Simulation summary

| Crystal | Symmetry | Case | Functional | Result |
|---|---|---|---|---|
| Fe5W(PO4)6 | No. 1 | - | r2SCAN+U | elastic constant C11 188 GPa; elastic constant C12 118 GPa; elastic constant C13 114 GPa; elastic constant C22 204 GPa; elastic constant C23 107 GPa; elastic constant C33 218 GPa |
| CaAgZnCl5 | C2/c | - | r2SCAN+rVV10 | electron DOS mass m_de 0.45 m0; effective density of states at the conduction band edge at 300 K 7.7e+18 cm⁻³; energy distance from the lowest conduction band to the next 1.30 eV; effective hole mass 6.4 m0; hole DOS mass m_dh 7.6 m0; effective valence band density of states (300 K) 5.3e+20 cm⁻³ |
| KPrF4 | No. 62 | at 300 K | r2SCAN | median phonon group velocity (heat-carrying modes, κ_max direction) 2.0 km s⁻¹; median lifetime of the phonons responsible for heat conduction along the easiest heat-flow direction 3.4 ps |
| Mg2Pt3In | No. 164 | - | r2SCAN | unscreened intraband plasma energy 7.18 eV; lowest volume plasmon energy E_p 15.10 eV; −ε′/ε″ (633 nm) 0.78; solar energy absorption of an opaque layer 28 %; daylight transmittance of a 10 nm film 36 %; energy width ΔE of the hyperbolic window 0.00 eV |
| ZrTiMoCu | F-43m | - | r2SCAN | plasma frequency 4.51 eV; r.m.s. Fermi speed 4.19 ×10⁵ m/s; product of resistivity and mean free path 10.3 ×10⁻¹⁶ Ω m² |
| C8H12Br2O | No. 2 | - | r2SCAN+rVV10 | distance to the convex hull 128 meV/atom; cohesive energy 4.34 eV/atom; D_calc 2.18 g/cc |
| AgAl5 | No. 123 | - | r2SCAN | resistivity × MFP, worst axis 10.8 ×10⁻¹⁶ Ω m² |
| CuAgIn4 | No. 123 | - | PBEsol | lowest q = 0 optical phonon frequency ν_opt (minus sign if imaginary) 69.97 cm⁻¹ |
| In7Sn4Bi | No. 12 | - | r2SCAN | L* 93; color coordinate a* -1; CIELAB yellow-blue coordinate b* -2; chroma (C*_ab) 2 |
| CsLa3SnTe3 | P21/m | - | r2SCAN | total magnetic moment per atom 0.00 Bohr magnetons per atom |
| Ba3CdRuO6 | No. 167 | - | r2SCAN | m(Ru) 1.12 μ_B |
| BiZn2IrO8 | Cmmm | - | r2SCAN | plasma frequency 1.11 eV; r.m.s. Fermi speed 2.03 ×10⁵ m/s; product of resistivity and mean free path 84.8 ×10⁻¹⁶ Ω m²; lowest free-carrier plasma energy 0.75 eV; largest intraband plasma frequency 1.36 eV; resistivity–mean free path product along the best axis 62.0 ×10⁻¹⁶ Ω m² |